With rev-vdW-DF2, we obtain for WNb3S7Te (space group #6) a unit cell volume (Z = 1) of 241.0 Å³. Calculations on NaLi2Sb (space group #225) with mBEEF yield a volume of the unit cell (16 atoms) of 301.2 Å³ and a volume per atom of 18.82 Å³. Calculations on NaMgSb (space group #129) with DFT-r2SCAN yield a unit cell volume (6 atoms) of 164.3 Å³ and a volume per atom of 27.38 Å³. With DFT (LDA), we obtain for MgCd4S3Se2 (space group Cm) a unit-cell volume of 394.7 Å³, a number of atoms in the cell of 20 and a volume per atom of 19.74 Å³.